First-principles data

r2SCAN with HSE06 band edges predicts that Bi vacancy in BiCoSe (space group P213) has a (+3/+2) CTL above the VBM of 0.22 eV and a (+3/+2) CTL below the CBM of 0.60 eV. r2SCAN with HSE06 band edges gives a Tb-for-Zn substitution in Zn₂Sn₂As₃N (space group C2) (remark: 4f levels left out) a (+1/0) CTL above the VBM of 0.28 eV and a (+1/0) CTL below the CBM of 0.00 eV. HSE06 gives the Si vacancy in ZnGa₂SiAs₄ (space group I-42m) (remark: further charges may be stable) a (+2/0) CTL above the VBM of 0.48 eV, a (+2/0) CTL below the CBM of 1.20 eV, a (0/−3) CTL above the VBM of 1.23 eV, a (0/−3) CTL below the CBM of 0.45 eV, a (−3/−4) CTL above the VBM of 1.64 eV and a (−3/−4) CTL below the CBM of 0.04 eV. r2SCAN with HSE06 band edges gives Ga vacancy in hexagonal Ga2S3 (space group P61) (site 6a at 0.01 0.33 0) (remark: further charges may be stable) a (−2/−3) CTL above the VBM of 2.06 eV and a (−2/−3) CTL below the CBM of 0.87 eV. HSE06 gives a pair made of a S-for-O substitution and a W-for-Hf substitution in monoclinic HfO₂ (remark: some electrons of S_O–W_Hf(-3) may be the host's own; some electrons of S_O–W_Hf(-4) may be the host's own; a level of S_O–W_Hf may be missing) a (−3/−4) CTL above the VBM of 5.52 eV and a (−3/−4) CTL below the CBM of 0.17 eV. HSE06 predicts that N on O's site in A-type Y2O3 (space group P-3m1) (site 1a at 0 0 0) has a (+3/+2) CTL above the VBM of 1.21 eV, a (+3/+2) CTL below the CBM of 4.53 eV, a (0/−1) CTL above the VBM of 2.04 eV and a (0/−1) CTL below the CBM of 3.71 eV. r2SCAN with HSE06 band edges predicts that C on Sn's site in Ba3Sn2 (space group P43212) has a (+1/0) CTL above the VBM of 0.36 eV, a (+1/0) CTL below the CBM of 0.40 eV, a (0/−1) CTL above the VBM of 0.59 eV and a (0/−1) CTL below the CBM of 0.16 eV. DD-RSH-CAM gives the Ag vacancy in Ag₂BeSnSe₄ (space group I-4) (Wyck. 2a, frac. coords. 0 0 0) a (0/−1) CTL above the VBM of 0.06 eV and a (0/−1) CTL below the CBM of 1.71 eV.